Computed values

Cu3CdFe4O12 [Im-3]; r2SCAN+U; imaginary part of the dielectric constant due to interband transitions at 0.5 eV 14; imaginary part of the dielectric constant due to interband transitions at 0.75 eV 8.0; imaginary part of the dielectric constant due to interband transitions at 1 eV 8.7; imaginary part of the dielectric constant due to interband transitions at 1.25 eV 11; imaginary part of the dielectric constant due to interband transitions at 1.5 eV 7.9; imaginary part of the dielectric constant due to interband transitions at 2 eV 6.1